Q: What does DFT (r2SCAN) give for Sr2MgN2 (space group I4/mmm)?
A: The cell volume V (Z = 2) is 201.3 Å³ and the volume per atom is 20.13 Å³.

Q: What does r²SCAN+rVV10 give for Na3HgAs (space group P21/m)?
A: The cell volume V is 262.6 Å³ and the number of atoms in the cell is 10.

Task: estimate the DFT (PBE) result for PtPdNi2Si2 (space group P3m1).
Answer: cell volume V 80.74 Å³ and number of atoms in the cell 6

Q: What does PET-OMat-S (machine-learned potential) give for zabuyelite (Li2CO3) (space group C2/c)?
A: The cell volume V (Z = 4) is 243.1 Å³.

Q: What does DFT (r2SCAN) give for NbS (space group P-6m2)?
A: The cell volume V is 31.26 Å³ and the number of atoms in the cell is 2.

Task: estimate the SCAN+rVV10 result for Au2InGaTe4 (space group I-42m).
Answer: cell volume V 486.3 Å³ and number of formula units Z 2

Task: estimate the DFT (PBE) result for polar orthorhombic HfO2 (space group Pca21).
Answer: cell volume V 136.1 Å³, number of formula units Z 4 and volume per atom 11.35 Å³

Task: estimate the SevenNet-0 (machine-learned potential) result for Ti6CuTeSe (space group P-6).
Answer: cell volume V 153.1 Å³ and number of atoms in the cell 9

Task: estimate the DFT (PBEsol) result for Ta2BeSi (space group Amm2).
Answer: cell volume V 110.2 Å³, number of formula units Z 2 and volume per atom 13.78 Å³

Q: What does PET-MAD-S 1.6 (machine-learned potential) give for RuTeSe (space group P2/m)?
A: The cell volume V is 125.9 Å³ and the number of atoms in the cell is 6.

Q: What does PET-MAD-S 1.6 (machine-learned potential) give for Sc3GaN4 (space group P4/mmm)?
A: The cell volume V is 87.11 Å³ and the number of formula units Z is 1.

Task: estimate the DFT (r2SCAN) result for ZnBeAlSi2BN6 (space group P1).
Answer: cell volume V (12 atoms) 105.6 Å³ and volume per atom 8.800 Å³

Task: estimate the SG4 result for Sc3RuPt2 (space group P4/mmm).
Answer: cell volume V (6 atoms) 100.7 Å³ and volume per atom 16.79 Å³

Q: What does PET-OMat-S (machine-learned potential) give for HfWTe8 (space group P422)?
A: The cell volume V (Z = 1) is 303.0 Å³.

Task: estimate the DFT (r2SCAN) result for Ga5Si (space group Cmce).
Answer: cell volume V (48 atoms) 925.0 Å³

Q: What does DFT (PBE) give for Zn2TeS (space group P-4m2)?
A: The cell volume V is 98.48 Å³ and the number of atoms in the cell is 4.

Task: estimate the DFT (r2SCAN) result for CdMg3Zn2O6 (space group Cm).
Answer: cell volume V 300.6 Å³ and number of formula units Z 2

Q: What does hybrid DFT (HSE06) give for TlSrPb2SnV3O12 (space group P-1)?
A: The cell volume V is 703.2 Å³ and the number of atoms in the cell is 40.

Q: What does MACE-MPA-0 (machine-learned potential) give for KAu5 (space group P6/mmm)?
A: The cell volume V is 133.8 Å³ and the number of atoms in the cell is 6.

Task: estimate the DFT (r2SCAN) result for WC-type VN.
Answer: cell volume V 16.98 Å³, number of atoms in the cell 2 and volume per atom 8.490 Å³

Task: estimate the EAM (force field) result for fluorite-type CuAl2 (space group Fm-3m).
Answer: cell volume V (Z = 4) 204.2 Å³

Task: estimate the DFT (PBE) result for CsCl-type RuSi (space group Pm-3m).
Answer: cell volume V (Z = 1) 25.34 Å³ and volume per atom 12.67 Å³

Q: What does SevenNet-l3i5 (machine-learned potential) give for Ba2AlNbO6 (space group P4/mmm)?
A: The cell volume V (Z = 1) is 133.9 Å³.

Q: What does DFT (PBE) give for Sc2GaAlO6 (space group R3)?
A: The cell volume V (hexagonal axes, 30 atoms) is 316.7 Å³.